Compound; Symmetry; System; Method; Result
cubic Na₃NbSe₄; P4̄3m, No. 215; -; r2SCAN+rVV10 shifted to the HSE06 gap; "refractive index at long wavelengths 1.83; electronic permittivity 3.34; refractive index at 589 nm 1.94; Abbe number 8.4; onset of direct absorption at 1 per μm 3.42 eV; calculated onset above band gap 0.19 eV"
NiAl0.5Sc0.5; Pm-3m; random alloy; DFT (r2SCAN); volume 13.6 Å³ per atom